First-principles data

crystal; symmetry; theory; remark; result
MoRu5CoAl5; I-4m2; PET-OMat-S (machine-learned potential); -; "unit-cell volume 324.1 Å³; number of atoms in the cell 24"
Li2In2STe3; C2; r2SCAN meta-GGA; -; unit cell volume (16 atoms) 486.5 Å³
Sc2ZrTe4; Cmmm; DFT (PBEsol); -; unit cell volume (14 atoms) 374.0 Å³
L10 TaIr; -; DFT (PBEsol); -; unit-cell volume (Z = 1) 31.23 Å³
Pb2SiGe3; P3m1, no. 156; PET-OMat-S (machine-learned potential); -; "unit cell volume (12 atoms) 353.0 Å³; volume per atom 29.42 Å³"
Ti2Pt2Au; P4/mbm, no. 127; r2SCAN meta-GGA; -; "volume of the unit cell (10 atoms) 163.5 Å³; volume per atom 16.35 Å³"
gamma-cesium lead triiodide; -; HSE06 hybrid DFT; -; "cell volume 949.7 Å³; number of atoms in the cell 20; volume per atom 47.48 Å³"
NaSrGa6; P4/mmm, no. 123; DFT (PBE); -; volume of the conventional unit cell (8 atoms) 172.5 Å³
ScPdGe; P-62m, no. 189; DFT (PBEsol); -; unit-cell volume (Z = 3) 150.3 Å³
Ga2AlBN4; R3m, no. 160; DFT (PBEsol); -; "cell volume V (hexagonal axes) 234.7 Å³; number of formula units Z 3"
Nd5Ir3; P4/ncc, no. 130; r2SCAN meta-GGA; -; unit-cell volume (32 atoms) 827.2 Å³
Tl2SnCl6; Fm-3m; HSE06+D3; -; volume of the conventional unit cell (36 atoms) 1038 Å³
NiPd3Si4; Pmc21, no. 26; r2SCAN meta-GGA; -; "unit cell volume 224.5 Å³; number of formula units Z 2"
Co3NiCu4; Fmm2, no. 42; EAM (force field); -; "unit cell volume (32 atoms) 367.1 Å³; volume per atom 11.47 Å³"
rock-salt magnesium selenide; Fm-3m, no. 225; PBE+SOC; -; "unit cell volume 166.8 Å³; number of formula units Z 4"
CsVN2; Fd-3m, no. 227; DFT-LDA; -; "cell volume V 555.6 Å³; number of atoms in the cell 32"
Hf2SnN; R3m, no. 160; PET-OMat-S (machine-learned potential); -; "unit cell volume (hexagonal axes) 201.5 Å³; number of formula units Z 3"
Hf2GeSiO8; I-4, no. 82; r2SCAN meta-GGA; -; "volume of the conventional unit cell 238.8 Å³; number of formula units Z 2"
ZrMo2O8; C2/c; SevenNet-0 (machine-learned potential); -; conventional cell volume (44 atoms) 604.6 Å³
NaCuC2; P4/mmm, no. 123; r2SCAN+D3(BJ); -; "unit cell volume 66.73 Å³; number of formula units Z 1; volume per atom 16.68 Å³"
half-Heusler TaRhSn; -; r2SCAN meta-GGA; -; "cell volume V 233.2 Å³; number of formula units Z 4"
Hf4C2AsSe; P-6m2, no. 187; PET-MAD-S 1.6 (machine-learned potential); -; "cell volume 126.0 Å³; number of formula units Z 1"
LiP2VS6; P2/c, no. 13; r2SCAN+D3(BJ); not the ground state; "unit cell volume (Z = 2) 388.9 Å³; volume per atom 19.45 Å³"
Pd6ZnSb2; P-62m, no. 189; r2SCAN meta-GGA; -; "conventional cell volume 147.9 Å³; number of atoms in the cell 9"
K2AgAsCl6; R-3, no. 148; r2SCAN+rVV10; -; "volume of the conventional unit cell (hexagonal axes) 776.7 Å³; number of formula units Z 3"
lead carbonate; Pmmn, no. 59; r2SCAN meta-GGA; -; "volume of the unit cell 124.1 Å³; number of formula units Z 2; volume per atom 12.41 Å³"
Ti2Zn3Sn; Immm, no. 71; r2SCAN meta-GGA; -; "conventional cell volume 387.4 Å³; number of atoms in the cell 24"
In2VO5; Pnma; r2SCAN meta-GGA; -; "cell volume 374.1 Å³; number of formula units Z 4; volume per atom 11.69 Å³"
BaSrZn2; P4/mmm; r2SCAN meta-GGA; -; unit cell volume (4 atoms) 126.1 Å³
Na2Mg2(SO4)3; C2/c, no. 15; r2SCAN meta-GGA; -; "unit cell volume 949.2 Å³; number of atoms in the cell 76"
octalithium stannate; R-3, no. 148; SevenNet-l3i5 (machine-learned potential); -; "unit cell volume (hexagonal axes, Z = 3) 410.0 Å³; volume per atom 9.110 Å³"
RbAu3Ge2; Pmmn, no. 59; r2SCAN meta-GGA; -; "unit cell volume 298.8 Å³; number of formula units Z 2"